DFT results

Task: estimate the r2SCAN+rVV10 and r2SCAN result for rhombohedral Mg2P2Se6 in R-3, no. 148.
Answer: strongest IR peak position 215 1/cm, integrated intensity of the strongest infrared absorption band 1326 km/mol, total infrared intensity 2370 km/mol and highest LO frequency of the IR-active modes 457 1/cm

Task: estimate the SevenNet-0 (machine-learned potential) result for rhombohedral Sc2ZnGeO6 in R3, no. 146.
Answer: lowest zone-centre optic mode frequency (negative when imaginary) 90.98 1/cm

Q: What does r²SCAN give for rhombohedral Sr6YRh(BO3)6 in R-3, no. 148 (at 600 K)?
A: The phonon frequency at 50% of cumulative κ_lat (grain size 100 nm) is 54 1/cm and the phonon frequency at 90% of cumulative κ_lat (grain size 100 nm) is 167 1/cm.

Task: estimate the r²SCAN result for DyWO4Cl in C2/m.
Answer: static dielectric constant κ 8.5

Task: estimate the HSE result for the (001) face of orthorhombic Ba4Mn3O10 (barium manganese oxide) in Cmce, no. 64 (terminated by a half layer of O over BaMnO2, Ba, 2 O, Mn, 2 O, Ba, BaMnO2, 2 O and Mn, from the bulk band edges).
Answer: surface ionization potential (IP) 6.54 eV

Q: What does r²SCAN give for Mn3VS6 in R3?
A: The electric field gradient (EFG) Vzz at vanadium nuclei is -0.02 ×10²¹ V/m².

Q: What does r2SCAN+rVV10 with HSE06 band edges give for the Li_Cd defect in tetragonal MgCdSe2 (magnesium cadmium selenide) in P-4m2, no. 115 (remark: further charges may be stable)?
A: The zero-phonon line for electron capture in charge state 0 is 1.88 eV, the lattice reorganization energy λ (e⁻ capture, initial q = 0) is 0.66 eV, the mean energy of the phonons coupled to electron capture by a center of charge 0 is 23 meV, the HR factor S, lower limit (e⁻ capture, charge state 0) is 27.9, the classical NMP barrier (e⁻ capture, initial charge state 0) is 0.57 eV and the peak emission energy Eem for electron capture at charge 0 (if radiative) is 1.23 eV.

Task: estimate the r²SCAN result for TaV2W3C3 in P3m1.
Answer: V/N 12.1 Å³/atom